Ni₂MgF₆ in P3̄1m, no. 162, temperature: 300, mass of: Mg, mass: 87.6 by Boltzmann equation in r2SCAN+U, with Mg's mass set to 87.6 (remark: without scattering by spins) -> b-axis κL at 300 K (r2SCAN+U, phonon BTE, one element's mass altered) 10.03 W/m·K, lattice thermal conductivity along the c axis at 300 K (BTE, r2SCAN+U, one element's mass altered) 8.88 W/m·K